Compound & Space group & System & Functional & Computed band gap E_g [eV] \\
\hline
O3SeSi2 & C2 & - & r2SCAN & 4.45 \\
Al5P4Sb & I-4 & -4.5% biaxial strain in the (001) plane & PBEsol & 0.85 \\